Computed values

1. Sc4Ru [I4/m]: optPBE-vdW conventional cell volume 215.0 Å³, number of atoms in the cell 10
2. Co4Pt23 [P-31m, #162]: r2SCAN meta-GGA unit cell volume (27 atoms) 400.4 Å³